Calculated properties

Compound & Space group & System & Method & Remark & Specific surface energy [J/m²] \\
\hline
InGa3As4 & I-42m & (211) surface & DFT (r2SCAN) & - & 0.79 \\
cobalt digermanide (CoGe$_{2}$) & Cmce, no. 64 & (201) slab, spin-paired calculation & DFT (r2SCAN) & - & 1.21 \\
Au3Ag2Sn3 & P63/mcm & (11-20) surface, 8.2 Å film & PET-MAD-S 1.6 (machine-learned potential) & doubtful: the cells may differ in a second way, such as a distortion that only some of them made, so their differences needn't come from the stated change & 0.59 \\
C$_{12}$H$_{8}$N$_{4}$S$_{2}$ & P2$_{1}$/c, no. 14 & (010) slab & r2SCAN+rVV10 & - & 0.14 \\
gallium orthovanadate (GaVO$_{4}$) & Cmcm, no. 63 & (112) slab & r2SCAN+U+rVV10 & - & 0.77 \\
ZnCuKTe$_{2}$ & I$\bar{4}$m2, no. 119 & (105) slab & r2SCAN+rVV10 & - & 0.35 \\
Al$_{2}$ZnRu$_{3}$Ti$_{6}$ & I4/mmm, no. 139 & (116) slab & DFT (r2SCAN) & - & 1.79 \\
Ni2AuZn & Pmmn & (100) surface, 8.5 Å film & DFT (LDA) & doubtful: it includes the strain energy of another functional's geometry & 2.16 \\